Computed values

- AlSe4Cl4 (Pca21, No. 29): HSE06 magnetic moment 0.00 μB/formula unit
- CaAg2KTe4 (I4mm, No. 107): r²SCAN magnetic moment 0.00 μB/formula unit
- Ag3CrS4 (P-43m, No. 215): MS2 (remark: another spin order may be lower) magnetic moment 1.50 μB/formula unit
- MgZrF6 (P21/c): r²SCAN magnetic moment 0.00 μB/formula unit